First-principles data

- rhombohedral intermetallic Fe2MnGa (R-3m, #166): DFT (r2SCAN) density 7.68 g/cm³, energy above competing phases 68 meV/atom, cohesive energy 3.92 eV/atom, states at Fermi level 0.78 per eV per atom
- hexagonal Tl3CuSn2Se3S3 (P63, #173): DFT (r2SCAN) density 6.88 g/cm³, cohesive energy 3.18 eV/atom
- EuRh2Be2 (I4/mmm): DFT (r2SCAN) density 7.72 g/cm³, cohesive energy 4.65 eV/atom, states at Fermi level 0.97 per eV per atom
- tetragonal rubidium tetrachloromanganate(II) (I4/mmm, #139): DFT-PBE density 2.89 g/cm³, energy above competing phases 7 meV/atom, cohesive energy 3.25 eV/atom; vs experimental value: density = 2.96 g/cm³ (K2NiF4 type, pycnometry)